First-principles data

derived from r2SCAN and from the RPA on formation and cohesion (on PBE's orbitals) predicts that ZrPdH₃ in No. 63 has a correction by the RPA to the formation energy of 0.07 eV per atom.